Calculated properties

At the WC level, hexagonal InGaO3 shows a computed widest gap near the Fermi level of 1.272 eV and a computed gap between filled and empty levels of 1.272 eV. As measured, InGaO3 (β-Ga2O3 type, C2/m) has a band gap of 3.3 eV (approximate).